Simulation summary

Crystal & Space group & System & Method & Result \\
\hline
VTa$_3$N$_4$ & P-6m2, hexagonal & - & r²SCAN & K$_0$ 351 GPa \\
Nb & Im-3m, cubic & pressure: 16 GPa & PBE & average DOS within approximately ±0.2 eV of the Fermi level 1.421 states/eV per atom; average electron speed at the Fermi level 5.927 10⁵ m/s \\